According to PET-OMat-S (machine-learned potential), tetragonal BaCaSrFeO6 (space group I-4) has a V/N of 15 Å^3/atom.